Calculated properties

[HSE06] NpI3Br (Cmcm): calculated least direct gap = 1.93 eV
[r2SCAN+rVV10] Hg2Sb3Br (C2/c): mean Bader charge (Hg) = 0.06 e, mean Bader charge (Sb) = 0.17 e, mean Bader charge (Br) = -0.62 e
[r2SCAN with HSE06 band edges] Y4Al2O9 (P21/c), interstitial Y: unpaired electrons (charge +3) = 0.00, unpaired electrons (charge +2) = 1, unpaired electrons (charge +1) = 0.00, unpaired electrons (charge 0) = 1, unpaired electrons (charge -1) = 0.00
[r²SCAN] Ca2Ir3CuSi4 (P-4m2): absorption of a small sphere in water (400 to 700 nm) = 27 μm²/μm³, absorption of a small sphere in water (700 to 1350 nm) = 3.6 μm²/μm³
[r2SCAN+rVV10] Y2PdTe (R-3m): resistivity times mean free path along worst axis = 25.7 ×10⁻¹⁶ Ω m²
[r²SCAN] Fe2Co2NiIrAl2 (P-4m2): colour CIELAB (L*) = 79, colour CIELAB (a*) = -2, colour CIELAB (b*) = -3, colour CIELAB (C*) = 4
[r²SCAN] LaRh3In2 (P6/mmm): mean interband ε2 from 800 to 2500 nm = 18
[r2SCAN+U+rVV10] PbV(OH)2F3 (P-1): hole mass (at 5° from c) = 4.6 m_e, hole mass (at 11° from b) = 12 m_e